Computed values

## VWN2 [Pbcm]
r2SCAN results
unit cell volume: 157.1 Å³
number of atoms in the cell: 16
volume per atom: 9.820 Å³

## ScAg<sub>2</sub>Sn [P4/mmm, #123]
r2SCAN results
volume of the unit cell (4 atoms): 79.52 Å³
volume per atom: 19.88 Å³

## fcc Pd
WC results
conventional cell volume: 58.69 Å³
number of atoms in the cell: 4

## Ti2Fe2Rh2ZnAl [P-4m2]
r2SCAN results
remark: doubtful
volume of the conventional unit cell: 105.4 Å³
number of formula units Z: 1

## PbIBr [Pmn2<sub>1</sub>, #31]
rev-vdW-DF2 results
conventional cell volume: 223.1 Å³
number of formula units Z: 2

## defect chalcopyrite CdAl<sub>2</sub>Te<sub>4</sub>
PET-OMat-S (machine-learned potential) results
unit cell volume: 473.0 Å³
number of atoms in the cell: 14
volume per atom: 33.78 Å³

## Ti<sub>2</sub>RuRh [Fm-3m, #225]
SCAN results
cell volume (Z = 4): 229.1 Å³
volume per atom: 14.32 Å³

## V4Au2C3 [R-3m]
r2SCAN results
unit-cell volume (hexagonal axes, Z = 6): 616.1 Å³

## ordered AlP<sub>0.5</sub>As<sub>0.5</sub> [R3m, #160]
LDA results
volume of the conventional unit cell (hexagonal axes, 12 atoms): 254.4 Å³

## TiIrAs [P-62m]
PET-OMat-S (machine-learned potential) results
unit-cell volume: 140.1 Å³
number of atoms in the cell: 9

## CsZn2InCl8 [R-3]
r²SCAN+rVV10 results
unit cell volume (hexagonal axes, 36 atoms): 936.0 Å³

## Na<sub>15</sub>CaIn<sub>4</sub>O<sub>9</sub>F<sub>11</sub> [Pm, #6]
r2SCAN results
unit cell volume: 491.6 Å³
number of atoms in the cell: 40
volume per atom: 12.29 Å³

## AgCuZnPbSe<sub>4</sub> [I-4, #82]
LDA results
unit cell volume (16 atoms): 385.1 Å³
volume per atom: 24.07 Å³

## FePt [P4/nmm, #129]
MS-PBEl results
remark: doubtful: it relaxed to a cell whose proportions differ from the given one's by over 8%
cell volume V: 54.37 Å³
number of atoms in the cell: 4
volume per atom: 13.59 Å³

## CaZrBi<sub>2</sub> [C2/m, #12]
r2SCAN results
unit cell volume (Z = 2): 240.3 Å³

## Ca<sub>5</sub>MgFe<sub>4</sub>(CO<sub>2</sub>)<sub>2</sub>(CO<sub>3</sub>)<sub>12</sub> [P1, #1]
r²SCAN+U results
volume of the unit cell: 748.2 Å³
number of formula units Z: 1

## wurtzite CdTe [P63mc]
r2SCAN results
unit-cell volume (Z = 2): 141.1 Å³
volume per atom: 35.29 Å³

## Zr<sub>4</sub>AuGaN<sub>2</sub> [P-6m2, #187]
MS-B86bl results
unit cell volume (Z = 1): 130.3 Å³
volume per atom: 16.29 Å³

## ZrTa<sub>3</sub>Co<sub>2</sub> [Fmm2, #42]
r2SCAN results
volume of the unit cell: 381.4 Å³
number of formula units Z: 4
volume per atom: 15.89 Å³

## Sn [P6<sub>3</sub>/mmc, #194]
PBEsol results
volume of the conventional unit cell: 278.8 Å³
number of atoms in the cell: 8
volume per atom: 34.85 Å³

## Heusler TiAlRu2 [Fm-3m]
PBE results
volume of the conventional unit cell (Z = 4): 226.0 Å³

## ZnBi [Pbca, #61]
PET-OMat-S (machine-learned potential) results
unit-cell volume (Z = 8): 452.4 Å³

## galaxite (MnAl<sub>2</sub>O<sub>4</sub>)
r²SCAN+rVV10 results
unit-cell volume (Z = 8): 547.1 Å³

## Cu2MgSnS4 [I-42m]
PBEsol results
conventional cell volume: 323.7 Å³
number of atoms in the cell: 16